## Nb4SiSe8 (space group R3m)
HSE06 results
theoretical minimum direct band gap: 0.84 eV

## RaSr4Cl10 (space group R-3m)
HSE06 results
theoretical minimum direct band gap: 6.79 eV
theoretical Eg (with SOC): 6.49 eV
theoretical lowest direct bandgap including spin-orbit interaction: 6.76 eV

## PbCdSnBr6 (space group P4_2nm)
r²SCAN+rVV10 results
theoretical minimum direct band gap: 2.43 eV
theoretical Eg (with SOC): 2.06 eV

## ordered Cs1.5Na0.5BeCl4 (space group P-3m1)
HSE06 results
theoretical minimum direct band gap: 6.97 eV
theoretical Eg (with SOC): 6.88 eV